Simulation summary

r2SCAN gives SrLa₃Au₂ (space group Pmc2₁, no. 26) an electric field gradient Vzz at Sr of 0.73 ×10²¹ V/m², a Sr-site field-gradient asymmetry parameter of 0.80, a size of the Sr NMR quadrupolar coupling CQ of 5.40 MHz and a highest NQR transition frequency for Sr of 0.851 MHz.